Computed values

formula & symmetry & method & result \\
\hline
Ba$_2$In$_6$Ge$_3$ & P$\bar{6}$2m, #189 & r²SCAN & absolute value of eQV_zz/h at the germanium nucleus 34.6 MHz; highest Ge NQR frequency 5.45 MHz \\
Cu$_3$ZnGa & Cmcm, #63 & r²SCAN & absolute value of eQV_zz/h at the gallium nucleus 16.5 MHz; highest Ga NQR frequency 8.33 MHz \\